[HSE06] AgGa2Si2AsP4 in P2_1: calculated minimum direct band gap = 2.16 eV, calculated band gap including spin-orbit coupling = 1.79 eV
[r2SCAN+rVV10] C4H18B10N2 in C2/c: calculated minimum direct band gap = 3.23 eV
[HSE06] IrPTe in P2_13: calculated minimum direct band gap = 2.24 eV, calculated band gap including spin-orbit coupling = 1.46 eV, calculated minimum vertical band gap in the presence of SOC = 2.13 eV
[HSE06] SnTe in R-3: calculated minimum direct band gap = 0.90 eV; vs expt.: SnTe (Fm-3m): band gap = 0.18 eV
[HSE06] Ag(HF)(NO3) in P2_12_12_1: calculated minimum direct band gap = 4.00 eV
[HSE06] Fr2SeF6 in P-3m1: calculated minimum direct band gap = 5.71 eV, calculated band gap including spin-orbit coupling = 5.44 eV, calculated minimum vertical band gap in the presence of SOC = 5.60 eV
[HSE06] C12H8Br2S in Pc: calculated minimum direct band gap = 3.10 eV, calculated band gap including spin-orbit coupling = 3.07 eV
[r2SCANh] calcite-type GaBO3: calculated minimum direct band gap = 6.14 eV, crystal density = 5.03 g/cc, energy relative to the most stable decomposition products = -31 meV per atom